DFT results

r2SCAN meta-GGA gives W₃Mo (P2/m) a unit cell volume (4 atoms) of 63.39 Å³.
MACE-MPA-0+D3(BJ) (machine-learned potential) predicts that Cu₂GaAlS₂Se₂ (C2) has a volume of the unit cell of 317.7 Å³ and a number of formula units Z of 2.